Simulation summary

Within r²SCAN shifted to the HSE06 gap + SOC, PbYCuS3 (#62) is found to have a refractive index along the a axis at 589 nm of 3.27, a refractive index n along [010] at λ = 589 nm of 3.44 and a refractive index along the c axis at 589 nm of 3.33.

HfZrCSb (#164) was studied in r²SCAN, where its Im ε_inter at ħω = 0.5 eV equals 35, its Im ε_inter at ħω = 0.75 eV equals 35, its Im ε_inter at ħω = 1 eV equals 27, its Im ε_inter at ħω = 1.25 eV equals 23, its Im ε_inter at ħω = 1.5 eV equals 24 and its Im ε_inter at ħω = 2 eV equals 18.

Na3Mn2UTe6 (#12) was studied in r²SCAN+rVV10, where its minimum Mn–Te interatomic distance equals 2.92 Å, its minimum U–Te interatomic distance equals 3.00 Å and its minimum Na–Te interatomic distance equals 3.14 Å.

Within r²SCAN+rVV10, TlSrVS4 (#11) is found to have an electron effective mass for density of states calculations of 1.7 mₑ, a conduction band effective density of states Nc at 300 K of 5.8e+19 cm⁻³, an energy separation to the next conduction band of 0.14 eV, a hole effective mass of 1.2 mₑ, a hole density-of-states effective mass of 2.9 mₑ and an effective valence band density of states (300 K) of 1.2e+20 cm⁻³.

Within r²SCAN, La4Y4Sc (#139) is found to have a main component Vzz of the EFG tensor at La of 2.73 ×10²¹ V/m², a (Vxx − Vyy)/Vzz at the La site of 0.44, an unsigned quadrupole coupling constant (QCC) of La of 13.6 MHz, a highest zero-field quadrupole resonance frequency of the La nuclei of 2.86 MHz, a main component Vzz of the EFG tensor at Y of -2.83 ×10²¹ V/m² and a (Vxx − Vyy)/Vzz at the Y site of 0.73.

Within HSE06, NH4I (P4/nmm) is found to have a calculated band gap Eg of 4.7 eV.

VSn2S2Se4 (P3m1) (on the lattice of TaSn2S2Se4) was studied in rev-vdW-DF2, where its net magnetic moment μ equals 0.1 μB per atom.

Within PBEsol, PbTi2O5 (Pmmn) is found to have a static dielectric constant ε0 of 26.

TiPt (Cmcm) was studied in r²SCAN, where its Ti 3d electron count per atom (filled states) equals 2.8, its mean energy of the filled titanium 3d states measured from the Fermi level equals -2.43 eV, its Pt 5d electron count per atom (filled states) equals 8.9 and its mean energy of the filled platinum 5d states measured from the Fermi level equals -4.28 eV.

A phosphorus–rhenium defect pair (P_{S}–Re_{Mo}) in 2H-MoS2 was studied in HSE06 (remark: the donor level of Re_Mo is probably too deep), where its complex binding energy (> 0 is attractive) for Fermi energy at the valence band edge equals 0.71 eV, its complex binding energy (> 0 is attractive) for Fermi energy at mid-gap equals 0.71 eV and its complex binding energy (> 0 is attractive) for neutral defects equals 1.72 eV.

In5Sb (Cmmm) was studied in r²SCAN, where its density of states at the Fermi level with spin-orbit coupling equals 0.52 per eV per atom.

Ca2WO5 (#5) was studied in r²SCAN, where its stiffness coefficient c46 equals -1.2 GPa.

Li3NbS3Te (#160) (-2% biaxial strain in the (0001) plane) was studied in r²SCAN, where its lowest zone-center optical phonon frequency (negative if imaginary) equals 61.62 1/cm, its relative permittivity εr (electronic contribution, averaged over directions) equals 3.414, its direction-averaged n(0) equals 1.848 and its optical anisotropy Δn (ne − no) equals 0.110.

Within r²SCAN, Na2TiO3 (#15) is found to have an upper limit of the phonon spectrum of 859 1/cm, a highest LO phonon frequency at Γ of 859 1/cm, an average phonon wavenumber of 345 1/cm, a Debye temperature θD from the average phonon frequency of 661 K, a maximum phonon gap width Δω_max of 0 1/cm and a phonon zero-point energy EZP of 64.1 meV atom⁻¹.

Within r²SCAN+rVV10, Ag2TeCl6 (#148) is found to have an in-plane electron effective mass m*ab of 1.6 mₑ and an electron effective mass along c of 6.6 mₑ.

A nitrogen substitutional on oxygen (N_{O}) in BaNb2O6 (#55) (site 4h at 0.11 0.8 0.5) was studied in HSE06, where its (2+/3+) defect level above the top of the valence band equals 1.50 eV and its (2+/3+) defect level below the bottom of the conduction band equals 2.58 eV.